Calculated properties

crystal	symmetry	system	functional	remark	result	experiment
diamond cubic silicon	Fd-3m	substitutional cerium impurity	r2SCAN with HSE06 band edges	-	reorganisation energy λ for hole capture by a centre of charge 0 0.17 eV; average vibrational quantum for hole capture by a center of charge 0 26 meV; FWHM at 300 K of the luminescence from hole capture by a centre of charge 0 0.23 eV	-
monoclinic Mn2La3S6Cl	P2_1	-	HSE	-	theoretical band-gap energy 2.89 eV	-
orthorhombic mercuric selenide	Pnma	two-dimensional (2D) nanosheet, 1L	HSE06+D3	-	theoretical minimum vertical band gap 1.814 eV; directionally averaged hole effective mass (harmonic mean) 0.308 mₑ	bulk HgSe (F-43m): band gap = 0.0 eV (zero-gap material)
amorphous zirconium titanium silicon oxide (Ti/(Zr+Ti+Si) = 0.3, Si/(Zr+Ti+Si) = 0.12)	-	-	r2SCAN+rVV10	a learned potential made the glass	ε∞ 4.64; total static dielectric constant 21.1	-
Pb4TiO6	Cc	(110) surface	r²SCAN	-	E_surf 0.32 J/m²	-
tetragonal ordered MgSe0.2Te0.8	I-4m2	-	DD-RSH-CAM	-	theoretical band-gap energy 3.57 eV	-
cubic Rh6Hf2C	Fm-3m	neutral hydrogen in an interstitial position, 36-site supercell, all Δμ = 0 relative to the elemental phases	HSE	doubtful: it includes the strain energy of another functional's geometry	formation energy E_f 0.27 eV	-
monoclinic Au2IrBa8	C2/m	-	r2SCAN+rVV10	-	cohesive energy of the solid 3.33 eV per atom; mass density 5.13 g/cm³	-